First-principles data

rev-vdW-DF2 run on KTlAgTaSe4 [I222, No. 23] finished: unit-cell volume = 433.2 Å³, number of formula units Z = 2, volume per atom = 27.07 Å³
HSE06+D3(BJ) run on C14H8S2 [P21/c] finished: unit-cell volume = 519.5 Å³, number of atoms in the cell = 48, volume per atom = 10.82 Å³
r²SCAN run on ThNCl (thorium nitride chloride) [P4/nmm, No. 129] finished: unit cell volume = 117.2 Å³, number of formula units Z = 2
GGA-PBE run on AgSbSn2O6 [R3, No. 146] finished: unit cell volume (hexagonal axes) = 445.8 Å³, number of formula units Z = 3
HSE run on CdAlSbS [I2_12_12_1, No. 24] finished: unit cell volume (16 atoms) = 438.6 Å³
r2SCAN+rVV10 run on LiAlTe2 (lithium aluminum telluride) [I-42d, No. 122] finished: conventional cell volume = 476.2 Å³, number of atoms in the cell = 16, volume per atom = 29.76 Å³
PET-MAD-S 1.6 (machine-learned potential) run on GaAl3Sb3As [Pmm2, No. 25] finished: conventional cell volume = 221.6 Å³, number of formula units Z = 1
HSEsol run on Pt5SnP [P4/mmm, No. 123] finished: unit-cell volume = 107.7 Å³, number of formula units Z = 1, volume per atom = 15.39 Å³
r²SCAN run on InGa5Bi6 [C2/m] finished: volume of the unit cell (24 atoms) = 636.7 Å³
r²SCAN run on HgGa4P4Te [R3m, No. 160] finished: conventional cell volume (hexagonal axes, 30 atoms) = 678.5 Å³
r²SCAN run on CaMnSiS4 [Ama2, No. 40] finished: unit-cell volume (Z = 4) = 612.4 Å³, volume per atom = 21.87 Å³
GFN1-xTB (tight binding) run on Nb8Rh [I4/mmm, No. 139] finished: volume of the conventional unit cell (18 atoms) = 329.5 Å³
GGA-PBEsol run on HfZrN2 [P-6m2, No. 187] finished: unit cell volume = 46.27 Å³, number of formula units Z = 1
r²SCAN run on La2MgPd3Si4 [P-4m2, No. 115] finished: volume of the unit cell (Z = 1) = 189.9 Å³
DFT-LDA run on CdAs2O6 (cadmium metaarsenate) [P-31m, No. 162] finished: unit-cell volume (9 atoms) = 96.42 Å³, volume per atom = 10.71 Å³
PET-OMat-S (machine-learned potential) run on NbWCr2N2 [P4mm] finished: unit-cell volume = 66.25 Å³, number of formula units Z = 1
GGA-PBEsol run on SnO2 (tin dioxide) [P6_3/mmc, No. 194] finished: cell volume V = 346.0 Å³, number of formula units Z = 4, volume per atom = 28.83 Å³
r2SCAN+D3(BJ) run on KNaTa2S6 [P4/mmm] finished: unit cell volume (10 atoms) = 221.9 Å³
r2SCAN+rVV10 run on AgIn2AsSe2 [R3m] finished: volume of the conventional unit cell (hexagonal axes) = 469.4 Å³, number of formula units Z = 3, volume per atom = 26.08 Å³
PET-OMAD-S (machine-learned potential) run on Lu3CP [Cmcm, No. 63] finished: volume of the unit cell = 368.9 Å³, number of formula units Z = 4
HISS run on Mg3Zn3S2Te4 [P1, No. 1] finished: unit cell volume (Z = 1) = 327.4 Å³
GGA-PBEsol run on Co2MnTi [Fm-3m, No. 225] finished: unit cell volume = 190.0 Å³, number of atoms in the cell = 16
GGA-PBEsol run on GdMnRuGe2 [I-4m2, No. 119] finished: cell volume V = 169.9 Å³, number of formula units Z = 2
r²SCAN run on MgCdS2 [Pc, No. 7] finished: cell volume = 184.2 Å³, number of formula units Z = 2